Computed values

CaNb2N4 (Cmcm) by r2SCAN → V<sub>zz</sub> at the Ca nucleus 2.70 ×10²¹ V/m², quadrupole asymmetry parameter for calcium 0.55, magnitude of C<sub>Q</sub>(Ca) 2.66 MHz, highest-frequency Ca NQR line 0.552 MHz, V<sub>zz</sub> at the Nb nucleus 3.41 ×10²¹ V/m², quadrupole asymmetry parameter for niobium 0.22
NdAuAl (Pnma, orthorhombic) by r2SCAN → V<sub>zz</sub> at the Al nucleus 1.29 ×10²¹ V/m², quadrupole asymmetry parameter for aluminum 0.36, magnitude of C<sub>Q</sub>(Al) 4.57 MHz, highest-frequency Al NQR line 1.34 MHz